Simulation summary

crystal, symmetry, method, result
Sc4Mn2In5, No. 72, PBE, unit cell volume (44 atoms) 949.1 Å³; volume per atom 21.57 Å³
beta-CsPbI3, -, PET-MAD-S 1.6 (machine-learned potential), cell volume (Z = 2) 492.2 Å³; volume per atom 49.22 Å³
Si5Ge3, No. 215, PBE, unit cell volume 173.4 Å³; number of formula units Z 1
Ir2GaB, No. 63, PET-OMat-S (machine-learned potential), volume of the unit cell 203.3 Å³; number of formula units Z 4; volume per atom 12.71 Å³
BiTaO4, P-4m2, PBE, volume of the conventional unit cell (Z = 1) 76.61 Å³
Sr2FeNiO6, No. 225, PBEsol, volume of the conventional unit cell 430.4 Å³; number of formula units Z 4; volume per atom 10.76 Å³
PbCd2SSe2, No. 44, vdW-DF2, unit cell volume 406.0 Å³; number of atoms in the cell 12; volume per atom 33.83 Å³
Ba5Tm8Zn4O21, No. 87, r2SCAN, volume of the conventional unit cell 1041 Å³; number of atoms in the cell 76